DFT results

Formula	Symmetry	Case	measured	Theory	Remark	Calculated energy band gap [eV]
CaCl2N2	#12	-	-	HSE06+D3	-	7.22
CuNi4Sc	#216	at p = 4 GPa	-	HISS	-	0.00
AgNi3Ru2	#123	-	-	LDA	-	0.00
Cu2SnTe3	#44	+1.6% equibiaxial strain in (001)	-	HSE12s	doubtful	0.31
GeHgS	#11	-	-	HSE06	-	0.92
AlB2-type titanium diboride	-	+1.12% [1-100]/[11-20] shear strain	unstrained TiB2 (P6/mmm): band gap 0 eV (a metal, no gap)	r2SCAN+rVV10	-	0.00
NNbO3Ti	#4	-	-	DD-RSH-CAM with spin-orbit coupling	-	3.73
C6H2N3Cl3	#4	-	-	r2SCAN+rVV10	-	3.29
BaF6O4Zr3	#225	-	-	HSE06	-	6.17
ordered Sn0.5Ge0.5S0.25Te0.5Se0.25	#6	-	-	PBE0	-	1.23
Br8Ga2Pt	#12	-	-	HSE06	-	3.27
Ca2Te5Y2	#164	-	-	DD-RSH-CAM with spin-orbit coupling	-	1.80
Cl4Np2O3	#2	-	-	HSE06	-	2.41
V2O5	C2/m	-	V2O5 (Pmmn): band gap 2.1 eV	HSE06	-	3.14
BrCl2Rb	#166	-2% equibiaxial strain in (0001)	-	LDA	-	2.27
LiAcO(TeO3)	P21/m	-	-	HSE06	-	4.05
AuCa2Ga3	#25	-	-	r2SCAN	-	0.00
HoTm	#187	-	-	r2SCAN	4f levels left out	0.00
Ga2Li3N3	#156	-	-	HSE06	-	2.46
mercury sulfide	#5	-	HgS (phase not stated): band gap 2.0 eV (pigment vermilion)	r2SCANh	-	2.03
Ti3VS6	P-31c	-	V0.3333TiS2 (alloy): band gap 0 eV (a metal, no gap)	HSE06	-	0.20
NaFeF3	Pnma	(100) surface, 8.5 Å film	-	HISS	-	4.54
Al4CoGe2Sc2 (100) surface	#139	8.0 Å thin film	-	MS-B86bl	-	0.00
Mg2Zr7	P-31m	-	-	r2SCAN	-	0.00
CMn2	#12	↑↑↓↓	-	HSE06	-	0.00
LuVxNi1−xO3 (x = 0.25)	#62	random-alloy phase	-	HSE06	-	1.11
FeO7Sr3Ti	#107	-	-	r2SCAN+U	-	0.00
NiVO4	Imma	-	-	r2SCAN+U	-	0.61
LuNbxTa1−xO4 (x = 0.75)	#15	random-alloy phase	-	HSE06	-	5.25
InSe3Si	#162	-	-	HSE06	-	1.94
C12H20N14Ni	P-1	-	-	r2SCAN+rVV10	-	2.16
Au2MgY	#123	-	-	HSE06	-	0.00